Simulation summary

C24H46Cl2P2Pt (space group P-1) by r2SCAN+rVV10 => average Bader volume of Pt 22.9 Å3, average Bader volume of C 8.6 Å3, average Bader volume of P 9.4 Å3, average Bader volume of H 6.6 Å3, average Bader volume of Cl 31.1 Å3
GaBiCaO4 (space group Cmcm) by r²SCAN => average Bader volume of Ca 12.0 Å3, average Bader volume of Bi 20.1 Å3, average Bader volume of Ga 8.9 Å3, average Bader volume of O 15.5 Å3